With r2SCAN, we obtain for Mg2(BO3)F (Pnma) a centre of the most intense infrared absorption band of 1226 cm⁻¹, an intensity of the strongest IR band of 1040 km/mol, a total infrared intensity of 4220 km/mol and a largest ωLO among the polar modes of 1466 cm⁻¹.
With a dielectric-dependent hybrid+SOC, we obtain for a La₀.₅Bi₀.₅GaO₃/KNbO₃ heterostructure, coherently strained to (001)-oriented KNbO₃ (remark: this method failed a lab check: barrier for electrons) a conduction band discontinuity ΔEc (positive if higher in the second layer) of -1.735 eV.
Calculations on Ag₂ZnSiSSe₃ (Cm) with PBEsol yield a lowest optical phonon frequency at Γ (imaginary shown as negative) of 39.92 cm⁻¹.
With PET-OMat-S+D3(BJ) (machine-learned potential), we obtain for Ag₂TeI₆ (R-3) a GH of 8.00 GPa, an E_VRH of 20.87 GPa, a single-crystal elastic constant C11 of 34.10 GPa, a single-crystal elastic constant C12 of 13.07 GPa, a single-crystal elastic constant C13 of 11.92 GPa and a single-crystal elastic constant C33 of 22.48 GPa.
Calculations on the lithium scandium oxide Li₅ScO₄ (Pbca) (temperature: 300) with Boltzmann equation in r²SCAN yield an average frequency-normalised phonon linewidth at 300 K (Boltzmann transport, r2SCAN) of 3.03 % and a coherence fraction κC/(κP + κC) at 300 K from r2SCAN BTE calculations of 22.74 %.
With r²SCAN+rVV10, we obtain for the rubidium sodium americium chloride Rb₂NaAmCl₆ (C2/m) an electric field gradient Vzz at Rb of -2.07 ×10²¹ V/m², a Rb quadrupolar asymmetry parameter ηQ of 0.43, an absolute value of eQV_zz/h at the rubidium nucleus of 6.68 MHz, a highest-frequency Rb NQR line of 3.44 MHz, an electric field gradient Vzz at Na of 0.166 ×10²¹ V/m² and a Na quadrupolar asymmetry parameter ηQ of 0.63.
Calculations on the sodium cerium titanium selenide Na₃CeTi₂Se₆ (C2/m) with r2SCAN yield a Ti–Se nearest-neighbor distance of 2.63 angstrom, a Na–Se nearest-neighbor distance of 2.86 angstrom and a Ce–Se nearest-neighbor distance of 2.91 angstrom.
Calculations on Nb5Te4 (I4/m) with PBEsol+DMFT at 600 K with a fixed double counting, paramagnetic yield a gap in the paramagnetic DMFT spectral function of 0.0 eV, a DMFT mass enhancement of 1.13, a Sommerfeld constant per formula unit calculated within DMFT of 15.0 mJ/(mol K²), a largest instantaneous local magnetic moment along one axis from DMFT of 1.75 Bohr magnetons and a largest long-lived local moment of the paramagnet along a single axis from dynamical mean-field theory of 0.15 Bohr magnetons.
Calculations on Pd6CuAl2 (P42/mnm) with r2SCAN yield an electric field gradient Vzz at Cu of 1.11 ×10²¹ V/m², a Cu quadrupolar asymmetry parameter ηQ of 0.64, an absolute value of eQV_zz/h at the copper nucleus of 5.92 MHz, a highest-frequency Cu NQR line of 3.16 MHz, an electric field gradient Vzz at Al of -0.53 ×10²¹ V/m² and an Al quadrupolar asymmetry parameter ηQ of 0.31.
With PBEsol, we obtain for the barium lead platinum oxide BaPbPtO₃ (C2/m) an enthalpy of formation of -1.4 eV/atom.
With r²SCAN+rVV10, we obtain for a-Si₂₂.₁Al₁₀.₆Y₅.₇B₂.₅O₃₂.₅N₂₆.₆ (remark: a learned potential made the glass) a harmonic vibrational heat capacity per unit mass at 500 K of 0.857 J/(g K) and a harmonic vibrational heat capacity per unit mass at 600 K of 0.911 J/(g K).
With HSE06, we obtain for NaNbN2 (R-3m) a computed band gap Eg of 1.9 eV.
Calculations on the rubidium silver antimonide Rb₂AgSb (Cmcm) with r²SCAN+rVV10 yield an electron DOS effective mass of 0.52 m0, a conduction-band effective DOS at 300 K of 9.3e+18 cm⁻³, a gap to the next-higher conduction band of 0.18 eV, a hole effective mass of 3.1 m0, a mh* (DOS) of 6.9 m0 and a VB effective density of states at 300 K of 4.5e+20 cm⁻³.
With r2SCAN, we obtain for Sc₄IrPd₂ intermetallic (R-3m) an ε2^inter(3 eV) of 7.7 and an ε2^inter(5 eV) of 10.
With r²SCAN+rVV10, we obtain for a-Zr₁₇Ta₁₁.₂Y₃.₉O₆₇.₉ (remark: a learned potential made the glass) a mass per unit volume of 6.370 g/cc, a Young's modulus (Y) of 112.507 GPa, a ⟨CN_cation⟩ of 6.219, a mean bond distance of 2.100 angstrom and a formation energy per atom of -3.451 eV/atom.
With r²SCAN+rVV10, we obtain for Pm-3m PrHg(110) on R-3m RbTbSe2(10-14) (remark: this method failed a lab check: work of separation) a work of separation of 0.73 J/m2.
Measurements on MgSiO3 (R-3) find a formation enthalpy of -1486.6 kJ/mol (ilmenite, 298 K). With HSE06+D3, we obtain for ilmenite-type MgSiO₃ an enthalpy of formation of -2.9 eV/atom.
Calculations on the complex formed by a Te monovacancy and H at an interstitial site in zinc-blende CdTe with HSE06 yield an Eb (positive if bound) for EF at the VBM of -0.55 eV, an Eb (positive if bound) for EF at midgap of 0.82 eV, an Eb (positive if bound) for EF at the CBM of 1.30 eV and an Eb (positive if bound) for neutral pair from neutral constituents of 1.57 eV.
Calculations on Ta vacancy in LiTa3O8 (C2/c) (site 8f at 0.24 0.09 0.75, in the growth that favours it most) with r²SCAN with HSE06 band edges yield an energy of formation for net charge +3 with the electron chemical potential at the VBM of 3.12 eV, an energy of formation for net charge +2 with the electron chemical potential at the VBM of 3.98 eV, an energy of formation for net charge 0 with the electron chemical potential at the VBM of 6.47 eV, an energy of formation for net charge -1 with the electron chemical potential at the VBM of 8.51 eV, an energy of formation for net charge -2 with the electron chemical potential at the VBM of 10.76 eV and an energy of formation for net charge -3 with the electron chemical potential at the VBM of 13.29 eV.
Calculations on a Mn-on-Ta substitution in KNaNdTaO₅ (P4/nmm) with r²SCAN with HSE06 band edges (remark: further charges may be stable) yield a 0–0 transition energy for electron capture starting from charge state 0 of 2.94 eV, an E_rel (e⁻ capture at q = 0) of 1.20 eV, a mean phonon energy of the q → q − 1 electron-capture transition with q = 0 of 72 meV, a Huang–Rhys factor S (lower bound, electron capture, q = 0) of 16.7, a classical barrier for electron capture by multiphonon emission at a center of charge 0 of 0.64 eV and a luminescence band maximum for radiative capture of an electron by the defect with charge 0 of 1.75 eV.
With r²SCAN+U shifted to the HSE06 gap, we obtain for the lanthanum uranium oxide LaUO₄ (R-3m) an absorption threshold for vertical transitions at α = 1 μm⁻¹ of 3.02 eV, a computed absorption onset relative to the band gap of 0.19 eV, an absorption threshold for vertical transitions at α = 10 μm⁻¹ of 4.64 eV, a direct absorption coefficient at 589 nm of 0.00 per μm and a η_max of an ideal 0.5 μm thick solar cell (direct transitions only) of 3.6 %.
Calculations on the scandium bismuth selenide Sc₄Bi₃Se (R-3m) with r2SCAN yield a crystal density of 7.26 g/cc, an energy relative to competing phases of 40 meV/atom, an E_coh of 4.24 eV/atom and an electronic density of states at the Fermi level N(EF) of 0.29 per eV per atom.
Calculations on the calcium hafnium oxide Ca₂Hf₇O₁₆ (R-3) (temp. 300 K) with r2SCAN yield a κL of 4.6 W/m-K, an isotope-pure lattice thermal conductivity (LTC) of 4.6 W/m-K, a phonon thermal conductivity for a grain size of 100 nm of 3.2 W/m-K, a lattice heat diffusivity of 1.7 mm²/s, an isochoric volumetric heat capacity of 2.63 MJ/(m³ K) and a heat-capacity-weighted anharmonic linewidth-to-frequency ratio in percent of 2.7.
With r2SCAN, we obtain for the yttrium rhodium iridium boride YRhIrB₂ (I-4m2) a cell volume per atom of 14 Å^3/atom.